Task: estimate the DFT-PBEsol result for Ni2Co2Ru3 (R-3m).
Answer: unit cell volume (hexagonal axes, Z = 3) 247.2 Å³

Q: What does DFT-PBEsol give for Ga4SbP3 (P-43m)?
A: The unit cell volume is 176.2 Å³ and the number of formula units Z is 1.

Task: estimate the DFT-r2SCAN result for FeCuLaCaO6 (Pc).
Answer: unit cell volume (20 atoms) 221.8 Å³ and volume per atom 11.09 Å³

Q: What does PET-OMAD-S (machine-learned potential) give for SnZr (P4/mmm)?
A: The unit cell volume is 42.93 Å³ and the number of formula units Z is 1.

Q: What does vdW-DF2 give for ordered Cd0.2Hg0.8Se (I-4)?
A: The unit cell volume is 675.4 Å³, the number of atoms in the cell is 20 and the volume per atom is 33.77 Å³.

Task: estimate the DFT-r2SCAN result for PtSrSb (P-6m2).
Answer: unit cell volume (3 atoms) 81.03 Å³ and volume per atom 27.01 Å³

Q: What does DFT-HSE06 give for In2Ag2TeSe3 (C2)?
A: The unit cell volume is 474.4 Å³ and the number of formula units Z is 2.

Task: estimate the DFT-r2SCAN result for AlScTh (P4mm).
Answer: unit cell volume 284.8 Å³ and number of atoms in the cell 12

Task: estimate the DFT-r2SCAN result for AgSc8Te3 (Pm).
Answer: unit cell volume (Z = 3) 850.0 Å³

Q: What does DFT-r2SCAN give for cubic perovskite HgRbF3 (Pm-3m)?
A: The unit cell volume (5 atoms) is 93.60 Å³ and the volume per atom is 18.72 Å³.

Q: What does DFT-PBEsol give for dioptase (CuSiO3·H2O)?
A: The unit cell volume (hexagonal axes, Z = 18) is 1421 Å³ and the volume per atom is 9.870 Å³.

Q: What does r2SCAN+rVV10 give for hexagonal Ge2Bi2Te5 (P-3m1)?
A: The unit cell volume is 280.2 Å³ and the number of formula units Z is 1.

Q: What does DFT-PBEsol give for VFeCoZn (F-43m)?
A: The unit cell volume (Z = 4) is 178.3 Å³.

Q: What does DFT-PBE give for Os3Y2B5 (C2)?
A: The unit cell volume (20 atoms) is 276.0 Å³ and the volume per atom is 13.80 Å³.

Q: What does AM05 give for RhYTe (F-43m)?
A: The unit cell volume (12 atoms) is 266.6 Å³ and the volume per atom is 22.22 Å³.

Q: What does DFT-r2SCAN give for Sc6As3P2Se (C2/m)?
A: The unit cell volume (24 atoms) is 477.6 Å³.

Task: estimate the DFT-HSE06 result for Sc3Zn2Ge (P-3m1).
Answer: unit cell volume (6 atoms) 111.4 Å³ and volume per atom 18.57 Å³

Q: What does DFT-r2SCAN give for Zr3DyN2 (C2/m)?
A: The unit cell volume (Z = 4) is 416.4 Å³ and the volume per atom is 17.35 Å³.

Q: What does DFT-PBE give for NaYBi (I4/mmm)?
A: The unit cell volume (12 atoms) is 354.9 Å³ and the volume per atom is 29.57 Å³.

Q: What does rev-vdW-DF2 give for SiNH6F (R3m)?
A: The unit cell volume (hexagonal axes) is 276.5 Å³ and the number of atoms in the cell is 27.

Task: estimate the SevenNet-l3i5 (machine-learned potential) result for PrLi3Sb2 (P-3m1).
Answer: unit cell volume 136.3 Å³ and number of atoms in the cell 6

Task: estimate the DFT-r2SCAN result for ordered Sc0.2In0.8N (Pm).
Answer: unit cell volume (80 atoms) 1178 Å³

Task: estimate the PET-OMat-S (machine-learned potential) result for Mg4Pb4S7Se (Cm).
Answer: unit cell volume 901.7 Å³ and number of formula units Z 2

Task: estimate the AM05 result for GaCuNiSr (R3m).
Answer: unit cell volume (hexagonal axes) 234.0 Å³ and number of atoms in the cell 12

Task: estimate the SevenNet-0 (machine-learned potential) result for InZr2N (R-3m).
Answer: unit cell volume (hexagonal axes, Z = 3) 213.1 Å³

Q: What does DFT-r2SCAN give for Ba(IO3)2·H2O (P-1)?
A: The unit cell volume is 359.5 Å³ and the number of atoms in the cell is 24.

Task: estimate the DFT-PBEsol result for Mg2H4MoWO10 (P1).
Answer: unit cell volume 212.6 Å³ and number of formula units Z 1

Q: What does DFT-r2SCAN give for Zn4Cu5Pd4Sr (I4/mcm)?
A: The unit cell volume is 851.2 Å³, the number of atoms in the cell is 56 and the volume per atom is 15.20 Å³.

Task: estimate the PET-OMat-S (machine-learned potential) result for paraelectric SnPS3.
Answer: unit cell volume 484.3 Å³ and number of formula units Z 4

Q: What does r2SCAN+rVV10 give for ZrBa4As4 (P42/nmc)?
A: The unit cell volume (18 atoms) is 633.1 Å³.

Task: estimate the DFT-PBE result for InCu (P4/mmm).
Answer: unit cell volume (Z = 1) 35.50 Å³ and volume per atom 17.75 Å³

Task: estimate the DFT-PBEsol result for Os2N3F3 (C2).
Answer: unit cell volume (16 atoms) 195.1 Å³